Simulation summary

Compound, Space group, Case, Functional, Result
BaCa2P2, P-3m1, -, r²SCAN+rVV10, compression modulus 44 GPa
Co5IrNb2, Amm2, -, LDA, density of states within about 0.2 eV of the Fermi energy 0.909 states/eV per atom
B4Ti3, Immm, electrons as charge carriers, HSE06 with spin–orbit coupling, thermoelectric power (TEP) at 900 K with doping of 1e+18 per cubic centimetre -3 uV/K; thermoelectric power (TEP) at 900 K with doping of 1e+19 per cubic centimetre -3 uV/K; thermoelectric power (TEP) at 900 K with doping of 1e+20 per cubic centimetre -3 uV/K; thermoelectric power (TEP) at 900 K with doping of 1e+21 per cubic centimetre -4 uV/K
MgNiO7P2, P-1, -, r²SCAN+U, C44 52.3 GPa; C55 49.8 GPa; C66 60.7 GPa; C14 -0.6 GPa; C15 26.1 GPa; C16 7.4 GPa
Hg2MgTe3, Cc, "neutral vacancy on the Hg sublattice, Hg-rich", r²SCAN+rVV10, formation energy 1.75 eV
graphite–1L-Bi2Te3 interface, -, -, r²SCAN+rVV10, W_ad (unrelaxed) 0.269 J m⁻²; work function Φ of the contact 4.312 eV; vacuum level (VL) shift due to the added sheet 0.256 eV
AuCu4Tb, F-43m, -, r2SCAN, wavelength of the reflectance dip 740 nm; reflectance at the dip minimum 38 %
ZrTe0.75S2.25, P21/m, substitutionally disordered alloy, r²SCAN+rVV10, enthalpy of mixing 47.2 meV atom⁻¹; regular-solution interaction parameter 0.336 eV per shared site; ρ 4.51 g cm⁻³; departure of the cell volume from Vegard's law (positive if larger) 4.1 %